{"formula": "CaGaSiH", "sg": "P3m1", "case": "+3% biaxial strain in the (0001) plane, other dimensions held", "xc": "PBEsol", "distance from calcium to the closest atom in its first coordination shell [Å]": 2.429, "d_max from Ca to its first coordination shell [Å]": 2.429}